Crystal & Symmetry & Theory & Result \\
\hline
Pb$_2$PtCaO$_6$ & Cmmm & PBEsol & unit cell volume 282.8 Å³; number of formula units Z 2 \\
Zn$_8$N$_4$H$_3$F & C222 & r2SCAN & unit cell volume (Z = 2) 335.8 Å³ \\
Mg2HgZnTe4 & P3m1 & WC & unit cell volume (8 atoms) 258.3 Å³; volume per atom 32.29 Å³ \\
GaLiGe$_2$O$_6$ & C2/c & r²SCAN+U & unit cell volume 422.4 Å³; number of atoms in the cell 40 \\
ordered Sn$_{1.5}$Si$_{1.5}$Pb & P3m1 & PBEsol & unit cell volume 239.7 Å³; number of atoms in the cell 8 \\
HfPtAu & P4/mmm & r2SCAN & unit cell volume 106.0 Å³; number of atoms in the cell 6; volume per atom 17.66 Å³ \\
InB$_5$N$_6$ & P-62m & PBE+D3(BJ) & unit cell volume (Z = 1) 120.6 Å³ \\
Al$_2$CuTlO$_4$ & P-6m2 & PBE & unit cell volume 94.43 Å³; number of formula units Z 1 \\
AlGeTe & R-3m & r²SCAN+rVV10 & unit cell volume (hexagonal axes) 506.0 Å³; number of atoms in the cell 18 \\
SnCdCu$_2$Te$_2$S$_2$ & C2 & HSE06 & unit cell volume (16 atoms) 410.7 Å³ \\
rhombohedral CrCl3 & R-3 & r²SCAN+rVV10 & unit cell volume (hexagonal axes) 525.8 Å³; number of formula units Z 6 \\
Al$_2$SrTe$_4$ & I422 & MACE-MPA-0 (machine-learned potential) & unit cell volume (14 atoms) 480.2 Å³ \\